C$_{17}$H$_{16}$BrNO$_3$S [No. 2]
functional: DFT-HSE06
computed least direct gap: 4.13 eV
computed band gap with spin-orbit coupling: 4.13 eV